{"formula": "monoclinic HfTaSe₂Te₂", "sg": "P2/m", "case": "two-dimensional crystal, thickness 1 layer", "xc": "rVV10", "cleavage energy [J/m²]": 0.5}